Simulation summary

Compound	System	Theory	CBM depth below vacuum [eV]
plattnerite (lead dioxide)	(100) face, 5.0 Å film	r2SCAN	6.92